Simulation summary

Crystal & Symmetry & System & Functional & Result \\
\hline
Cs$_2$Po & Fm$\bar{3}$m & - & r2SCAN+rVV10 & conduction-band density-of-states effective mass 0.30 m0; effective DOS N$_c$ (T = 300 K) 4.2e+18 per cm³; E$_{CB2}$ − E$_{CB1}$ 1.76 eV; hole effective mass 2.9 m0; DOS effective mass m*$_{DOS}$ (holes) 11 m0; effective density of states at the valence band edge at 300 K 9.6e+20 per cm³ \\
VAu4 & I4/m & (121) surface, ending in VAu4 over VAu4 & DFT-r2SCAN & γ$_{surf}$ 1.08 J/m² \\